formula, symmetry, method, result
MoCo3Al2, P4/mmm, PET-OMat-S (machine-learned potential), unit cell volume 72.12 Å³; number of formula units Z 1
Sr2FeTaO6, Fm-3m, SevenNet-l3i5 (machine-learned potential), unit cell volume 519.1 Å³; number of atoms in the cell 40
ThSi, Pnma, r²SCAN+rVV10, volume of the unit cell (8 atoms) 193.4 Å³
YInO2S, P4mm, LDA, cell volume V (5 atoms) 84.13 Å³
Mg3Se2Te, Imm2, PET-MAD-S 1.6 (machine-learned potential), unit cell volume (12 atoms) 343.8 Å³; volume per atom 28.65 Å³
Co2CuAl3, P4/mmm, r²SCAN, cell volume 71.40 Å³; number of atoms in the cell 6
K2HfCl6, P21/c, r²SCAN+rVV10, volume of the conventional unit cell 491.8 Å³; number of atoms in the cell 18
Cs2TlPI6, Fm-3m, r²SCAN, unit cell volume (Z = 4) 1784 Å³
CsTl3Mn2Sn2Te8, P222, r²SCAN+rVV10, cell volume (16 atoms) 536.0 Å³
HfSn3S8, P2/m, PBE+D3(BJ), cell volume (12 atoms) 268.7 Å³
Y2ZnC, P63/mmc, BEEF-vdW, unit cell volume 170.5 Å³; number of formula units Z 2; volume per atom 21.32 Å³
NbBO4, I41/amd, HSE, conventional cell volume (Z = 4) 210.7 Å³
thortveitite-type Mg2P2O7, -, HSE, volume of the conventional unit cell 235.3 Å³; number of atoms in the cell 22
Fe2CoPt3, Cmmm, SevenNet-0 (machine-learned potential), cell volume (24 atoms) 322.3 Å³; volume per atom 13.43 Å³
Ga4PAs2Sb, P3m1, optB88-vdW, unit cell volume 200.2 Å³; number of formula units Z 1
ErCr4Al8, I4/mmm, r²SCAN, unit cell volume (Z = 2) 418.3 Å³; volume per atom 16.09 Å³
MnCl, P21/m, r²SCAN+U+rVV10, volume of the unit cell (4 atoms) 88.12 Å³; volume per atom 22.03 Å³
Ge3Se2S, Pnma, HSE06+D3, conventional cell volume 542.6 Å³; number of atoms in the cell 24
In2Au4BiSb, Pmm2, PET-OMat-S (machine-learned potential), volume of the conventional unit cell 195.8 Å³; number of atoms in the cell 8; volume per atom 24.47 Å³
NaGe6, Cmcm, GGA-PBEsol, unit-cell volume 620.1 Å³; number of formula units Z 4
CaY2Te4, C2/m, r²SCAN+rVV10, unit cell volume (Z = 2) 481.7 Å³
InGaPSb, P3m1, PET-OMat-S (machine-learned potential), unit cell volume 226.3 Å³; number of formula units Z 2
HgSbAs, P3m1, rev-vdW-DF2, volume of the conventional unit cell (Z = 1) 83.78 Å³
Ti4GaC2, R-3m, r²SCAN, unit cell volume (hexagonal axes) 283.7 Å³; number of formula units Z 3
RbMgScN2, P-4m2, r²SCAN, unit cell volume (Z = 1) 100.6 Å³
Cu2HgSnTe4, Pnma, r²SCAN+rVV10, unit cell volume (32 atoms) 965.1 Å³
NaAlHfO4, I-4, TM, unit cell volume (14 atoms) 222.8 Å³
SnGe3S4, Pmmm, GGA-PBEsol, unit cell volume 161.8 Å³; number of formula units Z 1
alpha-quartz SiO2, -, GGA-PBEsol, cell volume V (9 atoms) 116.1 Å³
ScAu4, C2/m, HSEsol, unit cell volume (10 atoms) 171.7 Å³
zinc-blende CdSe, F-43m, bond-order (force field), unit cell volume 220.9 Å³; number of atoms in the cell 8; volume per atom 27.61 Å³
B20 MnSi, -, SevenNet-0 (machine-learned potential), unit-cell volume 92.70 Å³; number of atoms in the cell 8